crystal & space group & functional & remark & result & observed \\
\hline
BaSrAlNbO$_6$ & F-43m & PBEsol & - & average linear CTE at 300 K 8.468 ppm/K; Grüneisen γ(300 K) 1.681; isobaric heat capacity at 300 K 198.6 J/(mol K); absolute entropy at 298.15 K 202.5 J/(mol K); orientationally averaged electronic relative permittivity ε$_r$,∞ 4.795; mean long-wavelength refractive index 2.190 & - \\
CrWO3 & P21/c & r2SCAN+U & - & 50 K vibrational entropy 5.0 J/(mol K); 100 K vibrational entropy 20.5 J/(mol K); 200 K vibrational entropy 58.0 J/(mol K); 298 K vibrational entropy 92.0 J/(mol K); 600 K vibrational entropy 167.0 J/(mol K); 1000 K vibrational entropy 228.0 J/(mol K) & - \\
HfPtSi (hafnium platinum silicide) & Pnma & PBEsol & - & lowest optical-branch frequency at the BZ center (negative for an imaginary mode) 77.15 cm⁻¹; average linear CTE at 300 K 7.604 ppm/K; Grüneisen γ(300 K) 2.001; isobaric heat capacity at 300 K 68.94 J/(mol K); absolute entropy at 298.15 K 94.14 J/(mol K) & - \\
ZrRhSi (zirconium rhodium silicide) & P2$_1$/m & r2SCAN & - & distance to the convex hull 16 meV/atom; E$_{coh}$ 6.41 eV per atom; electronic DOS g(E$_F$) 0.57 per eV per atom; unrenormalised electronic heat capacity coefficient 4.05 mJ/(mol K²); calculated density 7.70 g/cm³ & - \\
Ag2Co2US6 & C2/m, No. 12 & r2SCAN & - & distance to the convex hull 65 meV/atom; E$_{coh}$ 4.21 eV per atom; electronic DOS g(E$_F$) 0.17 per eV per atom; unrenormalised electronic heat capacity coefficient 4.4 mJ/(mol K²); calculated density 6.34 g/cm³; heat of formation with spin-orbit effects included -0.729 eV per atom & - \\
Ag6In2Al & C2/c & r2SCAN & - & distance to the convex hull 66 meV/atom; E$_{coh}$ 2.84 eV per atom; electronic DOS g(E$_F$) 0.30 per eV per atom; unrenormalised electronic heat capacity coefficient 6.30 mJ/(mol K²); calculated density 9.05 g/cm³ & - \\
EuY2Te4 & P2/m & r2SCAN+rVV10 & - & distance to the convex hull 10 meV/atom; E$_{coh}$ 4.77 eV per atom; electronic DOS g(E$_F$) 0.16 per eV per atom; unrenormalised electronic heat capacity coefficient 2.59 mJ/(mol K²); calculated density 5.66 g/cm³; heat of formation with spin-orbit effects included -1.748 eV per atom & - \\
kaolinite (Al$_2$Si$_2$O$_5$(OH)$_4$) & - & r2SCAN+rVV10 & - & 50 K vibrational entropy 7 J/(mol K); 100 K vibrational entropy 34 J/(mol K); 200 K vibrational entropy 112 J/(mol K); 298 K vibrational entropy 194 J/(mol K); 600 K vibrational entropy 396 J/(mol K); 1000 K vibrational entropy 578 J/(mol K) & standard entropy = 202.9 J/(mol K) (kaolinite, 298.15 K, calorimetry) \\
MgGaF$_6$ (magnesium gallium fluoride) & Fm-3m & r2SCAN & - & 50 K vibrational entropy 20.8 J/(mol K); 100 K vibrational entropy 68.0 J/(mol K); 200 K vibrational entropy 152.8 J/(mol K); 298 K vibrational entropy 216.8 J/(mol K); 600 K vibrational entropy 344.0 J/(mol K); 1000 K vibrational entropy 443.2 J/(mol K) & - \\
ordered In$_{0.5}$Al$_{0.5}$P$_{0.5}$As$_{0.5}$ & R3m & PBEsol & - & lowest optical-branch frequency at the BZ center (negative for an imaginary mode) 59.80 cm⁻¹; average linear CTE at 300 K 4.491 ppm/K; Grüneisen γ(300 K) 0.606; isobaric heat capacity at 300 K 44.76 J/(mol K); absolute entropy at 298.15 K 59.40 J/(mol K) & - \\
intermetallic Rh$_2$ZnIn & P4/mmm & r2SCAN & - & distance to the convex hull 20 meV/atom; E$_{coh}$ 4.18 eV per atom; electronic DOS g(E$_F$) 0.32 per eV per atom; unrenormalised electronic heat capacity coefficient 3.00 mJ/(mol K²); calculated density 10.74 g/cm³ & - \\
intermetallic NbCu$_3$ & P4/mmm & PBEsol & - & lowest optical-branch frequency at the BZ center (negative for an imaginary mode) 131.3 cm⁻¹; average linear CTE at 300 K 11.76 ppm/K; Grüneisen γ(300 K) 1.948; isobaric heat capacity at 300 K 97.68 J/(mol K); absolute entropy at 298.15 K 131.84 J/(mol K) & - \\
amorphous Hf oxynitride with 43% N & - & r2SCAN+rVV10 & a learned potential made the glass & vibrational entropy (300 K) 2.51 k_B per atom; zero-point energy per atom 67.5 meV/atom & - \\
LaYCu$_2$O$_6$ (lanthanum yttrium copper oxide) & R32 & PBEsol+DMFT & - & electronic specific heat coefficient 5.68 mJ/(mol K²) & - \\
intermetallic WCo$_5$Pt$_6$ & Cmmm & PBEsol+DMFT & - & electronic specific heat coefficient 267.4 mJ/(mol K²) & - \\
intermetallic Ti$_3$VMo & P2$_1$/m & r2SCAN & - & distance to the convex hull 8 meV/atom; E$_{coh}$ 4.92 eV per atom; electronic DOS g(E$_F$) 0.97 per eV per atom; unrenormalised electronic heat capacity coefficient 11.40 mJ/(mol K²); calculated density 5.96 g/cm³ & - \\